{"compound": "α-PbO2-type GeO2", "space_group": "Pbcn", "expt.": "GeO2 (amorphous): refractive index 1.607 (at 589 nm); GeO2 (hexagonal, P3121): size of the birefringence 0.04", "method": "HSE06, of the electrons alone, at long wavelengths", "birefringence": 0.046, "optical index n": 1.981}